{"compound": "rhombohedral AgLi2InF6", "space_group": "No. 146", "method": "r2SCAN meta-GGA", "volume of the unit cell (hexagonal axes, 30 atoms) [Å³]": 357.3}
{"compound": "monoclinic CeIBr3", "space_group": "No. 12", "method": "r2SCAN+rVV10", "volume of the unit cell [Å³]": 724.8, "number of formula units Z": 4}
{"compound": "CuPt-type Ga2AsSb", "method": "DFT (PBE)", "volume of the unit cell (hexagonal axes) [Å³]": 327.6, "number of formula units Z": 3}
{"compound": "NiAs-type PtBi", "space_group": "P63/mmc", "method": "DFT (PBE)", "volume of the unit cell [Å³]": 94.65, "number of formula units Z": 2}
{"compound": "orthorhombic MgAgZn", "space_group": "No. 74", "method": "mBEEF", "volume of the unit cell (Z = 4) [Å³]": 207.2}
{"compound": "orthorhombic CaAg3Zn2", "space_group": "No. 65", "method": "PET-OMAD-S (machine-learned potential)", "volume of the unit cell [Å³]": 221.7, "number of formula units Z": 2, "volume per atom [Å³]": 18.47}
{"compound": "tetragonal LaYIr2B2N2", "space_group": "No. 99", "method": "revTPSS", "volume of the unit cell [Å³]": 107.8, "number of atoms in the cell": 8}
{"compound": "orthorhombic K3Cu3Th2S7", "space_group": "No. 63", "method": "MS2", "volume of the unit cell (60 atoms) [Å³]": 1400, "volume per atom [Å³]": 23.34}